Calculated properties

formula  space group  theory  result
ScHf3C4  I4/m  r2SCAN meta-GGA  shear elastic modulus 159 GPa; Young's modulus E 385 GPa
Sr2AlSbSe5  Cmc21  r2SCAN+rVV10  shear elastic modulus 24.0 GPa; Young's modulus E 61.0 GPa; Poisson ratio 0.27; volumetric mass density 4.94 g/cm3; bulk modulus 44.2 GPa; universal anisotropic index 0.46
Y2ScRu  Pnma  r2SCAN meta-GGA  shear elastic modulus 31.2 GPa; Young's modulus E 81.0 GPa; Poisson ratio 0.30; volumetric mass density 5.36 g/cm3; bulk modulus 66.1 GPa; universal anisotropic index 0.12
Sc2AsSe  P4/mmm  r2SCAN meta-GGA  shear elastic modulus 60.7 GPa; Young's modulus E 149 GPa; Poisson ratio 0.23; volumetric mass density 4.97 g/cm3; bulk modulus 91.4 GPa; universal anisotropic index 0.57
Ni9Si2As  P4/mmm  r2SCAN meta-GGA  shear elastic modulus 105 GPa; Young's modulus E 274 GPa
Sm2Ru2O7  Fd-3m  r2SCAN meta-GGA  shear elastic modulus 90.8 GPa; Young's modulus E 237 GPa; Poisson ratio 0.31; volumetric mass density 7.50 g/cm3; bulk modulus 206 GPa; universal anisotropic index 0.00
Ti8Ir7Al15  Imm2  r2SCAN meta-GGA  shear elastic modulus 100 GPa; Young's modulus E 252 GPa; Poisson ratio 0.26; volumetric mass density 7.85 g/cm3; bulk modulus 175 GPa; universal anisotropic index 0.09
Sr8AuGa2  C2/m  r2SCAN meta-GGA  shear elastic modulus 11.4 GPa; Young's modulus E 28.7 GPa; Poisson ratio 0.26; volumetric mass density 4.13 g/cm3; bulk modulus 19.1 GPa; universal anisotropic index 0.99
Y5Sn2Ge2  Cmce  r2SCAN meta-GGA  shear elastic modulus 29.3 GPa; Young's modulus E 76.3 GPa; Poisson ratio 0.30; volumetric mass density 5.73 g/cm3; bulk modulus 63.1 GPa
CsMoTcO7  Cmc21  r2SCAN+U+rVV10  shear elastic modulus 16 GPa; Young's modulus E 44 GPa
PdPt3Sb8  R-3  r2SCAN meta-GGA  shear elastic modulus 60.1 GPa; Young's modulus E 153 GPa; Poisson ratio 0.27; volumetric mass density 10 g/cm3; bulk modulus 111 GPa; universal anisotropic index 0.41
YFe4Si2  Pnnm  r2SCAN meta-GGA  shear elastic modulus 76 GPa; Young's modulus E 193 GPa
MgBe3Te2Se2  Pmn21  r2SCAN+rVV10  shear elastic modulus 32 GPa; Young's modulus E 83 GPa
CuTe2Cl  P21/c  r2SCAN+rVV10  shear elastic modulus 12.7 GPa; Young's modulus E 32.1 GPa; Poisson ratio 0.26; volumetric mass density 5.40 g/cm3; bulk modulus 21.0 GPa; universal anisotropic index 1.6
SrAu2GaAl  P4/nmm  r2SCAN meta-GGA  shear elastic modulus 29.7 GPa; Young's modulus E 79.3 GPa; Poisson ratio 0.33; volumetric mass density 9.01 g/cm3; bulk modulus 79.4 GPa; universal anisotropic index 0.56
Y3HfIr4  P4/mmm  r2SCAN meta-GGA  shear elastic modulus 53 GPa; Young's modulus E 144 GPa
La2MoO6  I41/acd  r2SCAN meta-GGA  shear elastic modulus 48.1 GPa; Young's modulus E 125 GPa; Poisson ratio 0.30; volumetric mass density 5.78 g/cm3; bulk modulus 103 GPa; universal anisotropic index 0.10
GaGeAsS  P3m1  r2SCAN+rVV10  shear elastic modulus 22.3 GPa; Young's modulus E 54.9 GPa; Poisson ratio 0.23; volumetric mass density 4.49 g/cm3; bulk modulus 24.9 GPa; universal anisotropic index 4.9
CaRhSn  P4/nmm  r2SCAN meta-GGA  shear elastic modulus 32.4 GPa; Young's modulus E 83.2 GPa; Poisson ratio 0.29; volumetric mass density 6.24 g/cm3; bulk modulus 64.4 GPa; universal anisotropic index 0.54
MgZnSn  F-43m  r2SCAN meta-GGA  shear elastic modulus 30.4 GPa; Young's modulus E 77.5 GPa; Poisson ratio 0.27; volumetric mass density 5.34 g/cm3; bulk modulus 57.2 GPa; universal anisotropic index 0.21
Sc2CuAg3  P4mm  r2SCAN meta-GGA  shear elastic modulus 41.1 GPa; Young's modulus E 109 GPa; Poisson ratio 0.32; volumetric mass density 7.48 g/cm3; bulk modulus 101 GPa; universal anisotropic index 1.9
Ni2Ga3  P-3m1  r2SCAN meta-GGA  shear elastic modulus 60 GPa; Young's modulus E 157 GPa
Ni3Cr10O18  P-3  r2SCAN+U  shear elastic modulus 114 GPa; Young's modulus E 292 GPa; Poisson ratio 0.28; volumetric mass density 5.45 g/cm3; bulk modulus 221 GPa; universal anisotropic index 0.07
Na2MgSnTe4  C2  r2SCAN+rVV10  shear elastic modulus 11 GPa; Young's modulus E 26 GPa